Calculated properties

S₃SeSn₂ [P3̄m1, No. 164] by r2SCAN+D3(BJ) => unit cell volume 286.5 Å³, number of atoms in the cell 12, volume per atom 23.87 Å³
Y2NF3 [I-42d] by r2SCAN0 => unit cell volume 324.0 Å³, number of formula units Z 4